r2SCAN gives the titanium ruthenium silicide TiRuSi (#62) a softest optical mode frequency at q = 0 (negative if unstable) of 98.92 cm⁻¹, an average linear CTE at 300 K of 6.186 ppm/K, a thermodynamic Grüneisen parameter γth at 300 K of 1.433, a CP(T = 300 K) of 66.99 J/(mol K) and a S at 298.15 K of 75.48 J/(mol K).
r2SCAN gives La2AgAu4Ge3 (P-4m2) an E_above_hull of 35 meV/atom, an E_coh of 4.21 eV/atom, a density of states at the Fermi energy of 0.48 per eV per atom, a γ_bare of 11.4 mJ/(mol K²), a ρ of 10.83 g/cm3 and a formation energy E_f calculated with spin–orbit coupling (SOC) of -0.620 eV/atom.